r2SCAN+rVV10 gives Ge6SnSe8 (R-3) a unit cell volume (hexagonal axes, Z = 3) of 1164 Å³. r2SCAN+U+rVV10 gives Cr$_3$Al$_7$Te$_{14}$ (P$\bar{3}$) a unit cell volume (48 atoms) of 1457 Å³. GFN1-xTB (tight binding) predicts that Ni$_2$Co$_2$RuSi$_{10}$ (I4mm) (remark: doubtful: it relaxed to a cell whose proportions differ from the given one's by over 8%) has a unit cell volume of 444.7 Å³ and a number of atoms in the cell of 30. GGA-PBEsol predicts that GaIn$_3$N$_4$ (P3m1) has a unit cell volume of 115.2 Å³ and a number of formula units Z of 1. HSE gives hexagonal LiKSO$_4$ a unit cell volume (14 atoms) of 201.0 Å³. GGA-PBEsol gives SnPdTe$_4$ (P2$_1$/c) a unit cell volume of 340.4 Å³, a number of atoms in the cell of 12 and a volume per atom of 28.37 Å³. GGA-PBEsol predicts that CdNa$_2$BrCl$_3$ (Amm2) has a unit cell volume (Z = 2) of 356.6 Å³. r²SCAN gives BiPd$_2$La$_2$ (P4/mbm) a unit cell volume of 255.1 Å³ and a number of atoms in the cell of 10. r²SCAN predicts that In$_4$CuPtSr$_2$ (Amm2) has a unit cell volume of 393.0 Å³, a number of atoms in the cell of 16 and a volume per atom of 24.56 Å³. r²SCAN predicts that PdCo3B2 (Fmm2) has a unit cell volume (Z = 4) of 229.1 Å³. PET-OMat-S (machine-learned potential) predicts that GaRhRuHf (F$\bar{4}$3m) has a unit cell volume (Z = 4) of 247.0 Å³. r²SCAN predicts that HfAu2 (P6222) has a unit cell volume (Z = 3) of 167.4 Å³. rigid-ion Morse (force field) predicts that Zn$_5$Mg$_3$O$_8$ (Amm2) has a unit cell volume of 394.2 Å³ and a number of formula units Z of 2. r2SCAN+rVV10 predicts that RhTlO$_2$ (P2$_1$/m) has a unit cell volume of 119.3 Å³ and a number of atoms in the cell of 8. r²SCAN gives InPdLi$_2$ (F$\bar{4}$3m) a unit cell volume (Z = 4) of 258.5 Å³. r²SCAN gives FeThC (P4$_2$/mmc) a unit cell volume (Z = 2) of 104.2 Å³.